At the DFT (r2SCAN) level, MnPd₆In₅ (Cmmm) shows a convex hull distance ΔE_hull of 5 meV/atom, a cohesive energy Ec of 3.88 eV per atom, a Fermi-level density of states of 0.32 per eV per atom, a γ_band of 9.1 mJ/(mol K²) and a calculated density of 10.29 g/cm³.
At the r²SCAN+DMFT at 600 K with a fixed double counting level, Ti₂Cr₂AlC₃ MAX phase (double counting: fixed, bands: r2scan, kelvin: 600) shows a share of the density of states projected onto magnetic ions at the poorer gap edge in dynamical mean-field theory (0 if there is no gap or a wide band sets it) of 0.00 % and an electronic heat capacity coefficient by DMFT of 16 mJ/(mol K²).
According to DFT (r2SCAN), MnPtAu₆ (C2/m) has a convex hull distance ΔE_hull of 86 meV/atom, a cohesive energy Ec of 3.79 eV per atom, a Fermi-level density of states of 0.33 per eV per atom, a γ_band of 6.16 mJ/(mol K²), a calculated density of 17.57 g/cm³ and a formation energy E_f calculated with spin–orbit coupling (SOC) of -0.110 eV per atom.
At the DFT (r2SCAN) level, La₄CoSnBi (Cmcm) shows a convex hull distance ΔE_hull of 14 meV/atom, a cohesive energy Ec of 4.43 eV per atom, a Fermi-level density of states of 0.47 per eV per atom, a γ_band of 7.84 mJ/(mol K²), a calculated density of 6.98 g/cm³ and a formation energy E_f calculated with spin–orbit coupling (SOC) of -0.704 eV per atom.
At the r²SCAN+rVV10 level, Ge–Sb–S glass (22 at.% Ge, 36 at.% Sb and 42 at.% S) (remark: a learned potential made the glass) shows a vibrational entropy at 300 K of 4.50 k_B per atom and a zero-point vibrational energy of 31.4 meV/atom.
According to r²SCAN+rVV10, amorphous Si50B30K20 oxide (remark: a learned potential made the glass) has a vibrational entropy at 300 K of 1.96 k_B per atom and a zero-point vibrational energy of 104 meV/atom.
At the DFT (r2SCAN) level, Mg2Rh5CuSi2 (P4/mbm) shows a convex hull distance ΔE_hull of 67 meV/atom, a cohesive energy Ec of 5.01 eV per atom, a Fermi-level density of states of 0.40 per eV per atom, a γ_band of 9.5 mJ/(mol K²) and a calculated density of 7.92 g/cm³.
According to DFT (r2SCAN), La₇S (Cmcm) has a convex hull distance ΔE_hull of 90 meV/atom, a cohesive energy Ec of 4.33 eV per atom, a Fermi-level density of states of 0.91 per eV per atom, a γ_band of 17.20 mJ/(mol K²) and a calculated density of 5.97 g/cm³.
According to PET-OMAD-S (machine-learned potential), BaCa3Se4 (Pm-3m) has a coefficient of linear expansion at 300 K averaged over the three principal axes of 13.63 ppm/K, an average Grüneisen parameter at 300 K of 1.379, a Cp (300 K) of 196.48 J/(mol K) and a S at 298.15 K of 321.84 J/(mol K).
According to PBEsol+DMFT, MAX-phase V₂GaC has a Sommerfeld coefficient γ of 6.664 mJ/(mol K²).
According to PBEsol+DMFT, MgTaCo₂ (P4/mmm) ((001) plane strained biaxially by +0.8%) has a Sommerfeld coefficient γ of 16.924 mJ/(mol K²).
According to DFT (r2SCAN), LaFe₂Ga₂B (P4/mmm) has a convex hull distance ΔE_hull of 191 meV/atom, a cohesive energy Ec of 4.53 eV per atom, a Fermi-level density of states of 0.34 per eV per atom, a γ_band of 4.86 mJ/(mol K²) and a calculated density of 7.03 g/cm³.
According to PBEsol+DMFT, IrCo₂Ni₂Al₅ (P4mm) has a Sommerfeld coefficient γ of 27.05 mJ/(mol K²).
According to DFT (PBEsol), La₂CaSnO₆ (R3̄) has a lowest zone-centre optic mode frequency (negative when imaginary) of 97.82 cm-1, a coefficient of linear expansion at 300 K averaged over the three principal axes of -0.099 ppm/K, an average Grüneisen parameter at 300 K of -0.012, a Cp (300 K) of 206.1 J/(mol K) and a S at 298.15 K of 239.9 J/(mol K).
According to r²SCAN+rVV10, B–C–N glass (61 at.% B, 31 at.% C and 8 at.% N, density 1.539 g/cm³) (remark: a learned potential made the glass) has a vibrational entropy at 300 K of 1.066 k_B per atom and a zero-point vibrational energy of 129 meV/atom.
According to DFT (r2SCAN), Zr₂Ni₂GaBi (I4̄2d) has an entropy of lattice vibrations at 50 K of 15.0 J/(mol K), an entropy of lattice vibrations at 100 K of 59.4 J/(mol K), an entropy of lattice vibrations at 200 K of 139.2 J/(mol K), an entropy of lattice vibrations at 298 K of 193.8 J/(mol K), an entropy of lattice vibrations at 600 K of 294.6 J/(mol K) and an entropy of lattice vibrations at 1000 K of 370.8 J/(mol K).